First-principles data

r²SCAN run on monoclinic Cu2GeS3 (Cc), +0.5% biaxial strain in the (010) plane finished: longest distance from S to its first shell of neighbours = 2.361 Å, strain normal to the (010) plane = -0.356 %